zincite (ZnO)
functional: RPBE
cell volume V (Z = 2): 50.71 Å³

CoAgCu2 (Pmm2, No. 25)
functional: DFT-r2SCAN
conventional cell volume: 103.3 Å³
number of formula units Z: 2

NaBGeO4 (I-4)
functional: DFT-r2SCAN
volume of the unit cell (Z = 2): 159.4 Å³

TiNiP2 (Pnma)
functional: DFT-r2SCAN
conventional cell volume (16 atoms): 211.5 Å³
volume per atom: 13.22 Å³

Ba2SrHf3O9 (Cmmm, No. 65)
functional: DFT-PBEsol
conventional cell volume (30 atoms): 422.5 Å³
volume per atom: 14.08 Å³

YCuAl (P-62m, No. 189)
functional: PET-OMat-S (machine-learned potential)
unit cell volume (9 atoms): 172.2 Å³

Sc2PdAg (Fm-3m)
functional: DFT-r2SCAN
cell volume (Z = 4): 301.4 Å³

Ga2SiSe (I-42d, No. 122)
functional: r2SCAN+rVV10
unit cell volume: 366.2 Å³
number of formula units Z: 4

Ca2SnSe3 (P-3m1)
functional: DFT-PBEsol
volume of the conventional unit cell (6 atoms): 155.5 Å³
volume per atom: 25.92 Å³

TaAg3Pt5 (Imm2, No. 44)
functional: PET-OMAD-S (machine-learned potential)
unit-cell volume: 281.0 Å³
number of formula units Z: 2

Y4Co4Ga (C2/m, No. 12)
functional: MACE-MPA-0 (machine-learned potential)
cell volume (Z = 2): 346.7 Å³

B2 RuAl (Pm-3m, No. 221)
functional: PET-OMat-S (machine-learned potential)
unit-cell volume: 27.13 Å³
number of formula units Z: 1

RbTl2In3Br6 (C2/m, No. 12)
functional: r2SCAN+rVV10
conventional cell volume: 869.8 Å³
number of atoms in the cell: 24

ZrS3 (P21/m, No. 11)
functional: DFT (LDA)
unit cell volume: 156.4 Å³
number of formula units Z: 2

WTi4 (C2/m, No. 12)
functional: MACE-MPA-0 (machine-learned potential)
volume of the unit cell (Z = 2): 166.6 Å³

Rb2Ba2SeS2 (R-3m, No. 166)
functional: DFT-HSE06
unit cell volume (hexagonal axes, Z = 3): 754.7 Å³

Ni7PbO12 (R-3, No. 148)
functional: PBE+U
unit cell volume (hexagonal axes): 586.8 Å³
number of atoms in the cell: 60

LiInO2 (P41212)
functional: DFT-r2SCAN
cell volume V (Z = 4): 215.0 Å³
volume per atom: 13.44 Å³

Li2IrReO6 (R-3)
functional: DFT-PBE
volume of the unit cell (hexagonal axes): 305.7 Å³
number of atoms in the cell: 30

YN (P63/mmc, No. 194)
functional: DFT-r2SCAN
unit-cell volume (4 atoms): 68.59 Å³

antiperovskite Li3SeH
functional: PET-OMat-S+D3(BJ) (machine-learned potential)
unit cell volume: 55.91 Å³
number of formula units Z: 1
volume per atom: 11.18 Å³

AgF2 (Cmc21, No. 36)
functional: DFT-r2SCAN
unit cell volume (Z = 8): 364.3 Å³

Ni2Zn3 (P4132, No. 213)
functional: DFT-r2SCAN
unit-cell volume: 245.6 Å³
number of atoms in the cell: 20
volume per atom: 12.28 Å³

V4Cr (R-3m)
functional: DFT-HSE06
conventional cell volume (hexagonal axes, 15 atoms): 188.9 Å³

Ag3Mo2F20 (P4/m, No. 83)
functional: r2SCAN+U
volume of the conventional unit cell: 567.8 Å³
number of formula units Z: 1

ordered AlP0.6As0.4 (R3m, No. 160)
functional: PET-OMat-S (machine-learned potential)
cell volume V (hexagonal axes, 30 atoms): 657.0 Å³

MgCd4HgSe4S2 (Cm, No. 8)
functional: DFT-r2SCAN
unit cell volume (24 atoms): 657.6 Å³

RbSrZnCl5 (C2/c, No. 15)
functional: r2SCAN+rVV10
unit cell volume (Z = 4): 1003 Å³
volume per atom: 31.34 Å³

Pb2ZnS3 (C2/m, No. 12)
functional: DFT-r2SCAN
volume of the unit cell: 287.9 Å³
number of formula units Z: 2
volume per atom: 23.99 Å³

SnS2 (Pna21, No. 33)
functional: DFT-PBEsol
unit cell volume (12 atoms): 327.9 Å³
volume per atom: 27.32 Å³

RbAu2Ga (Pmna, No. 53)
functional: DFT-r2SCAN
conventional cell volume (16 atoms): 415.5 Å³

CaIn2Po4 (I422)
functional: DFT-r2SCAN
volume of the conventional unit cell: 519.1 Å³
number of atoms in the cell: 14
volume per atom: 37.08 Å³